Simulation summary

Cu2AgNaCl4 (I-42m, #121); r2SCAN; energy offset between the first and second valence bands 0.00 eV
PdCa3As2 (Pnma, #62); r2SCAN; energy offset between the first and second valence bands 0.00 eV
C26H14Cl2N2O4 (P-1); r2SCAN+rVV10; energy offset between the first and second valence bands 0.79 eV
C12H10CdN2O4 (I4122); r2SCAN+rVV10; energy offset between the first and second valence bands 0.08 eV
C19H16N2O4 (P1, #1); r2SCAN+rVV10; energy offset between the first and second valence bands 0.49 eV
AgGaTe3 (C2/c); r2SCAN+rVV10; energy offset between the first and second valence bands 0.42 eV
PtSeS (R-3m, #166); r2SCAN+rVV10; energy offset between the first and second valence bands 0.62 eV
SrKBP2O8 (Cc, #9); r2SCAN; energy offset between the first and second valence bands 0.00 eV
LiY2NbO6 (P21/c); r2SCAN; energy offset between the first and second valence bands 0.00 eV
C17H14ClNO (P21); r2SCAN+rVV10; energy offset between the first and second valence bands 0.00 eV
AlPTe4 (P-42c, #112); r2SCAN+rVV10; energy offset between the first and second valence bands 0.20 eV
CuBaPS4 (I-4, #82); r2SCAN+rVV10; energy offset between the first and second valence bands 0.41 eV
RbBi2Br7 (P-1); r2SCAN+rVV10; energy offset between the first and second valence bands 0.00 eV
SnCdCs2Br6 (Fm-3m, #225); r2SCAN+rVV10; energy offset between the first and second valence bands 1.41 eV
TiCaO3 (P4mm, #99); r2SCAN; energy offset between the first and second valence bands 0.07 eV
Y2SiCl2 (R-3m, #166); r2SCAN+rVV10; energy offset between the first and second valence bands 0.00 eV
LaPbLiSe3 (P21/m, #11); r2SCAN+rVV10; energy offset between the first and second valence bands 0.22 eV
SrIBr2 (C2/m, #12); r2SCAN+rVV10; energy offset between the first and second valence bands 0.31 eV
KAs (P212121, #19); r2SCAN+rVV10; energy offset between the first and second valence bands 0.02 eV
Ga2CdPo4 (I-4, #82); r2SCAN+rVV10; energy offset between the first and second valence bands 0.00 eV
BaSnP2O8 (P-3, #147); r2SCAN; energy offset between the first and second valence bands 0.00 eV
C15H15ClO6 (P21, #4); r2SCAN+rVV10; energy offset between the first and second valence bands 0.00 eV
BaHI3O9 (P21/c, #14); r2SCAN; energy offset between the first and second valence bands 0.00 eV
PbN2H6Br2 (C2/m, #12); r2SCAN+rVV10; energy offset between the first and second valence bands 0.94 eV
C2H6KNO4S2 (P21/c, #14); r2SCAN+rVV10; energy offset between the first and second valence bands 0.00 eV
AgAlS2O8 (C2/m, #12); r2SCAN; energy offset between the first and second valence bands 0.30 eV
Pb5I2F8 (R3m, #160); r2SCAN+rVV10; energy offset between the first and second valence bands 0.00 eV
HgTl2K2Br6 (C2/m, #12); r2SCAN+rVV10; energy offset between the first and second valence bands 0.30 eV
Pb5BaS6 (C2/m, #12); r2SCAN+rVV10; energy offset between the first and second valence bands 0.33 eV
LiAg2PSe4 (I-4); r2SCAN; energy offset between the first and second valence bands 0.50 eV
HgTl2Rb2Br6 (C2/m, #12); r2SCAN+rVV10; energy offset between the first and second valence bands 0.38 eV
SnHfF6 (C2/m, #12); r2SCAN; energy offset between the first and second valence bands 2.89 eV